1. ZrTe3 in P21/m: r2SCAN+rVV10 barrier to sliding 2.27 meV/Å², barrier to sliding, at the harder gap if there are two 2.27 meV/Å²
2. beta-indium monoselenide in #194: vdW-DF3-opt2 barrier to sliding 2.08 meV/Å², barrier to sliding, at the harder gap if there are two 2.08 meV/Å²